Calculated properties

Crystal & Space group & System & Functional & Remark & Surface energy σ [J m-2] \\
\hline
In1 O3 Y1 & R-3, no. 148 & (10-14) surface plane & r2SCAN & - & 1.40 \\
Sc2 Se1 Si1 & R-3m, no. 166 & (11-20) surface plane, 11.3 Å film & PBEsol & - & 1.41 \\
In1 Sc1 Se3 Zn1 & Cmcm, no. 63 & (041) surface plane, terminated by a half-occupied layer of ScSe₄, with In beneath & r²SCAN+rVV10 & - & 0.53 \\
As12 Be8 P4 Pb1 Sn7 & P1, no. 1 & (110) surface plane & r2SCAN & perhaps lowered by a distortion & 0.88 \\
Ge1 O1 S1 & I2₁2₁2₁, no. 24 & (112) surface plane & r2SCAN & - & 0.72 \\
Mo1 O6 V3 & R32, no. 155 & (10-17) surface plane & r2SCAN & - & 1.73 \\
Al1 Rb1 S3 & Cc, no. 9 & (110) surface plane & r2SCAN & - & 0.11 \\
O4 Ti1 V2 & P-1, no. 2 & (11-2) surface plane & r²SCAN+U+rVV10 & - & 1.41 \\
In4 Mg1 Se7 & P2₁, no. 4 & (10-1) surface plane & r2SCAN & - & 0.42 \\
ScNbGe & I4/mmm & (001) surface, 14.8 Å film & HSE12 & doubtful: it includes the strain energy of another functional's geometry & 1.01 \\
W2B & I4/mcm & (103) surface & PBEsol & - & 3.64 \\
Ba3CrN3 & P63/m & (10-11) surface, no spin & r2SCAN & - & 0.60 \\
Bi1 Mg1 O3 & R-3, no. 148 & (11-20) surface plane, 8.4 Å film & PBEsol & - & 0.88 \\
Co1 Ge2 O7 Sr2 & P-42₁m, no. 113 & (100) surface plane, O-terminated, with Sr beneath & r²SCAN+U & - & 1.17 \\
Ni1 P1 Zr2 & P2₁/m, no. 11 & (100) surface plane, P-terminated, with Zr beneath & r2SCAN & - & 2.02 \\
Au1 Hf2 Pt1 & P2₁/m, no. 11 & (100) surface plane, 10.2 Å film & LDA & doubtful: it includes the strain energy of another functional's geometry & 2.10 \\